{"formula": "MoMnCrO6", "sg": "P312", "xc": "r²SCAN", "remark": "not the ground state", "magnetic moment [μB per formula unit]": 7.00}
{"formula": "Ti2OsAl", "sg": "Fm-3m", "xc": "r²SCAN", "magnetic moment [μB per formula unit]": 0.00}